Simulation summary

Q: What does r²SCAN, with independent particles give for the tantalum tungsten silicide TaW2Si6 (space group I4/mmm)?
A: The k_film(365 nm) is 2.41 and the 365 nm refractive index (RI) of the film is 4.11.

Q: What does r²SCAN, with independent particles give for intermetallic Ag2TiIn (space group Fm-3m)?
A: The k_film(365 nm) is 2.96 and the 365 nm refractive index (RI) of the film is 2.88.

Q: What does r²SCAN+rVV10, with independent particles give for Sc4Te4Se (space group C2/m)?
A: The k_film(365 nm) is 1.43 and the 365 nm refractive index (RI) of the film is 2.82.

Q: What does r²SCAN with the gap of HSE06, with independent particles give for ordered Sn0.25Ge0.5Si0.25 (space group I-42d)?
A: The k_film(365 nm) is 2.38 and the 365 nm refractive index (RI) of the film is 4.33.